Computed values

SnAgBaTe3 (space group P21/m) by r2SCAN+rVV10 => E_above_hull 56 meV per atom, cohesive energy Ec 3.52 eV per atom, total density of states (TDOS) at EF 0.41 per eV per atom, band value of the electronic specific heat coefficient 5.82 mJ/(mol K²), mass per unit volume 6.31 g/cm³, ΔEf with SOC -0.785 eV per atom
ThSc2 (space group R-3m) by r2SCAN => E_above_hull 31 meV per atom, cohesive energy Ec 4.63 eV per atom, total density of states (TDOS) at EF 1.34 per eV per atom, band value of the electronic specific heat coefficient 9.48 mJ/(mol K²), mass per unit volume 6.58 g/cm³, ΔEf with SOC 0.030 eV per atom
MnCrS4 (space group P2/m) by r2SCAN+rVV10 => E_above_hull 56 meV per atom, cohesive energy Ec 4.05 eV per atom, total density of states (TDOS) at EF 0.36 per eV per atom, band value of the electronic specific heat coefficient 5.10 mJ/(mol K²), mass per unit volume 3.72 g/cm³
In2Cu5Ca (space group Immm) by r2SCAN => E_above_hull 159 meV per atom, cohesive energy Ec 3.36 eV per atom, total density of states (TDOS) at EF 0.34 per eV per atom, band value of the electronic specific heat coefficient 6.40 mJ/(mol K²), mass per unit volume 6.95 g/cm³
IrMg2P (space group Amm2) by r2SCAN => E_above_hull 104 meV per atom, cohesive energy Ec 4.04 eV per atom, total density of states (TDOS) at EF 0.39 per eV per atom, band value of the electronic specific heat coefficient 3.64 mJ/(mol K²), mass per unit volume 6.51 g/cm³, ΔEf with SOC -0.545 eV per atom
V4NbB6 (space group Cmmm) by r2SCAN => E_above_hull 15 meV per atom, cohesive energy Ec 6.53 eV per atom, total density of states (TDOS) at EF 0.32 per eV per atom, band value of the electronic specific heat coefficient 8.4 mJ/(mol K²), mass per unit volume 6.01 g/cm³
NiCoNbB2 (space group I-4m2) by r2SCAN => E_above_hull 18 meV per atom, cohesive energy Ec 6.16 eV per atom, total density of states (TDOS) at EF 0.41 per eV per atom, band value of the electronic specific heat coefficient 4.85 mJ/(mol K²), mass per unit volume 8.05 g/cm³
Ru3Mn8Ta (space group P3m1) by r2SCAN => E_above_hull 196 meV per atom, cohesive energy Ec 4.38 eV per atom, total density of states (TDOS) at EF 0.69 per eV per atom, band value of the electronic specific heat coefficient 19.4 mJ/(mol K²), mass per unit volume 9.71 g/cm³, ΔEf with SOC 0.012 eV per atom
Pt2TeSe (space group R3m) by r2SCAN+rVV10 => E_above_hull 53 meV per atom, cohesive energy Ec 4.69 eV per atom, total density of states (TDOS) at EF 0.48 per eV per atom, band value of the electronic specific heat coefficient 4.52 mJ/(mol K²), mass per unit volume 11.67 g/cm³, ΔEf with SOC -0.309 eV per atom
TlTi2Te4 (space group C2/m) by r2SCAN+rVV10 => E_above_hull 21 meV per atom, cohesive energy Ec 3.89 eV per atom, total density of states (TDOS) at EF 0.53 per eV per atom, band value of the electronic specific heat coefficient 8.82 mJ/(mol K²), mass per unit volume 6.17 g/cm³, ΔEf with SOC -0.700 eV per atom
δ-Ga3Ni5 by r2SCAN => E_above_hull 0.0 meV per atom, cohesive energy Ec 4.33 eV per atom, total density of states (TDOS) at EF 0.48 per eV per atom, band value of the electronic specific heat coefficient 9.12 mJ/(mol K²), mass per unit volume 9.08 g/cm³
AlZn2Cu7La2 (space group P2/m) by r2SCAN => E_above_hull 2 meV per atom, cohesive energy Ec 3.74 eV per atom, total density of states (TDOS) at EF 0.49 per eV per atom, band value of the electronic specific heat coefficient 13.7 mJ/(mol K²), mass per unit volume 7.47 g/cm³